First-principles data

[r2SCAN] Mn3Sn2 (space group Pnma), Mn and Sn on each other's sites, charge: 0: antisite pair formation energy (nearby sites) = 1.44 eV